Calculations on monoclinic BaPbTc$_2$O$_8$ (C2/m, #12) with DFT-r2SCAN yield a formation energy relative to the convex hull of 93 meV per atom, an atomisation energy per atom of 5.15 eV per atom, a density of states at the Fermi level of 0.34 per eV per atom, a bare Sommerfeld coefficient of 9.7 mJ/(mol K²), a volumetric mass density of 5.68 g cm⁻³ and a spin-orbit-corrected formation energy per atom of -1.779 eV per atom.

With DFT-r2SCAN, we obtain for monoclinic Pd$_2$GaTe (P2$_1$/c, #14) a formation energy relative to the convex hull of 32 meV per atom, an atomisation energy per atom of 3.83 eV per atom, a density of states at the Fermi level of 0.33 per eV per atom, a bare Sommerfeld coefficient of 3.08 mJ/(mol K²), a volumetric mass density of 8.94 g cm⁻³ and a spin-orbit-corrected formation energy per atom of -0.493 eV per atom.